Formula  Space group  Theory  Result
copper zinc bromide (Cu2ZnBr4)  P-42m, tetragonal  hybrid DFT (HSE06)  cell volume V (7 atoms) 185.2 Å³
barium tin telluride (Ba2SnTe3)  Pnma, orthorhombic  r²SCAN+rVV10  cell volume V (Z = 4) 942.7 Å³
Al1 B2 N3  I-4m2, tetragonal  PET-OMAD-S (machine-learned potential)  cell volume V 87.30 Å³; number of atoms in the cell 12; volume per atom 7.275 Å³
barium cadmium antimonide (Ba3Cd2Sb4)  C2/m, monoclinic  DFT-PBEsol  cell volume V 606.5 Å³; number of atoms in the cell 18